{"compound": "sodium lithium fluoride NaLi4F5", "space_group": "R-3m", "method": "r²SCAN", "cell volume (hexagonal axes) [Å³]": 525.0, "number of atoms in the cell": 60}
{"compound": "Na2SrPb2Te4", "space_group": "R-3m", "method": "r²SCAN", "cell volume (hexagonal axes) [Å³]": 933.1, "number of formula units Z": 3}